## Pm-3m SrZrO3(100) on F-43m InP(100), fit 2
r2SCAN+rVV10 with HSE06 band edges results
E_v(SrZrO₃) - E_v(InP): -1.48 eV
E_c(SrZrO₃) - E_c(InP): 1.99 eV